{"formula": "HfTi4Sn", "sg": "#191", "xc": "r²SCAN", "unscreened plasma energy of free electrons [eV]": 1.66, "least unscreened plasma energy over polarisations [eV]": 1.50, "lowest plasmon [eV]": 17.07, "sunlight absorbed by an opaque piece [%]": 43, "daylight through a 10 nm film [%]": 17, "width of hyperbolic range [eV]": 0.00}
{"formula": "Mg8Ir2Cu", "sg": "C2/m", "xc": "r²SCAN", "unscreened plasma energy of free electrons [eV]": 4.73, "least unscreened plasma energy over polarisations [eV]": 4.31, "lowest plasmon [eV]": 13.35, "plasmonic quality −ε1/ε2 at 633 nm": 0.38, "sunlight absorbed by an opaque piece [%]": 33, "daylight through a 10 nm film [%]": 24}
{"formula": "Nb6Mo5Pt", "sg": "#71", "xc": "r²SCAN", "unscreened plasma energy of free electrons [eV]": 4.62, "least unscreened plasma energy over polarisations [eV]": 4.34, "lowest plasmon [eV]": 11.40, "plasmonic quality −ε1/ε2 at 633 nm": 0.34, "sunlight absorbed by an opaque piece [%]": 33, "daylight through a 10 nm film [%]": 15}
{"formula": "La4As3", "sg": "#220", "xc": "r2SCAN+rVV10", "unscreened plasma energy of free electrons [eV]": 2.19, "sunlight absorbed by an opaque piece [%]": 57, "daylight through a 10 nm film [%]": 53, "mean interband ε2 from 800 to 2500 nm": 19}
{"formula": "Rh2PtZn4", "sg": "#139", "xc": "r²SCAN", "unscreened plasma energy of free electrons [eV]": 4.23, "least unscreened plasma energy over polarisations [eV]": 3.75, "lowest plasmon [eV]": 12.59, "plasmonic quality −ε1/ε2 at 633 nm": 0.00, "sunlight absorbed by an opaque piece [%]": 41, "daylight through a 10 nm film [%]": 19}
{"formula": "Zr2AlSi", "sg": "#11", "xc": "r²SCAN", "unscreened plasma energy of free electrons [eV]": 3.55, "least unscreened plasma energy over polarisations [eV]": 2.62, "lowest plasmon [eV]": 16.74, "sunlight absorbed by an opaque piece [%]": 49, "daylight through a 10 nm film [%]": 26, "width of hyperbolic range [eV]": 0.00}
{"formula": "CaAu4Al4", "sg": "#137", "xc": "r²SCAN", "unscreened plasma energy of free electrons [eV]": 4.81, "least unscreened plasma energy over polarisations [eV]": 3.43, "lowest plasmon [eV]": 12.37, "plasmonic quality −ε1/ε2 at 633 nm": 0.55, "sunlight absorbed by an opaque piece [%]": 31, "daylight through a 10 nm film [%]": 26}
{"formula": "CaSc4Au5", "sg": "#123", "xc": "r²SCAN", "unscreened plasma energy of free electrons [eV]": 4.85, "least unscreened plasma energy over polarisations [eV]": 3.50, "lowest plasmon [eV]": 11.74, "plasmonic quality −ε1/ε2 at 633 nm": 0.56, "sunlight absorbed by an opaque piece [%]": 39, "daylight through a 10 nm film [%]": 56}
{"formula": "HfTaN", "sg": "C2/m", "xc": "r²SCAN", "unscreened plasma energy of free electrons [eV]": 3.50, "least unscreened plasma energy over polarisations [eV]": 2.92, "lowest plasmon [eV]": 20.17, "sunlight absorbed by an opaque piece [%]": 45, "daylight through a 10 nm film [%]": 25, "width of hyperbolic range [eV]": 0.00}
{"formula": "Ca2AlSi", "sg": "#11", "xc": "r²SCAN", "unscreened plasma energy of free electrons [eV]": 2.54, "least unscreened plasma energy over polarisations [eV]": 1.82, "lowest plasmon [eV]": 12.63, "sunlight absorbed by an opaque piece [%]": 57, "daylight through a 10 nm film [%]": 33, "width of hyperbolic range [eV]": 0.04}
{"formula": "LaYNi2Ge2", "sg": "P-3m1", "xc": "r²SCAN", "unscreened plasma energy of free electrons [eV]": 4.03, "least unscreened plasma energy over polarisations [eV]": 2.91, "lowest plasmon [eV]": 14.20, "plasmonic quality −ε1/ε2 at 633 nm": 0.62, "sunlight absorbed by an opaque piece [%]": 41, "daylight through a 10 nm film [%]": 44}
{"formula": "Ti2Ni2Cu2InGa", "sg": "#115", "xc": "r²SCAN", "unscreened plasma energy of free electrons [eV]": 3.10, "least unscreened plasma energy over polarisations [eV]": 2.94, "lowest plasmon [eV]": 14.50, "sunlight absorbed by an opaque piece [%]": 49, "daylight through a 10 nm film [%]": 29, "width of hyperbolic range [eV]": 0.00}
{"formula": "SrIrIn2Ga2", "sg": "#51", "xc": "r²SCAN", "unscreened plasma energy of free electrons [eV]": 3.45, "least unscreened plasma energy over polarisations [eV]": 3.01, "lowest plasmon [eV]": 13.17, "sunlight absorbed by an opaque piece [%]": 46, "daylight through a 10 nm film [%]": 14, "width of hyperbolic range [eV]": 0.00}
{"formula": "Pa3Be2Si4", "sg": "#12", "xc": "r²SCAN", "unscreened plasma energy of free electrons [eV]": 3.17, "least unscreened plasma energy over polarisations [eV]": 2.83, "lowest plasmon [eV]": 16.69, "sunlight absorbed by an opaque piece [%]": 45, "daylight through a 10 nm film [%]": 30, "width of hyperbolic range [eV]": 0.00}
{"formula": "Ba2MgPt3Ga4", "sg": "P-4m2", "xc": "r²SCAN", "unscreened plasma energy of free electrons [eV]": 3.93, "least unscreened plasma energy over polarisations [eV]": 2.98, "lowest plasmon [eV]": 11.91, "plasmonic quality −ε1/ε2 at 633 nm": 0.34, "sunlight absorbed by an opaque piece [%]": 38, "daylight through a 10 nm film [%]": 30}
{"formula": "Ca2IrAgN", "sg": "P4/mmm", "xc": "r²SCAN", "unscreened plasma energy of free electrons [eV]": 4.78, "least unscreened plasma energy over polarisations [eV]": 2.98, "lowest plasmon [eV]": 13.54, "plasmonic quality −ε1/ε2 at 633 nm": 0.38, "sunlight absorbed by an opaque piece [%]": 44}